First-principles data

| formula | space group | functional | maximum magnetic moment on an individual atom [Bohr magnetons] | net magnetization [T] | E(lowest non-FM order) − E(FM) [meV per magnetic atom] |
|---|---|---|---|---|---|
| Li2MnTeO6 | Pnn2 | DFT (PBE) | 2.36 | 0.00 | -9 |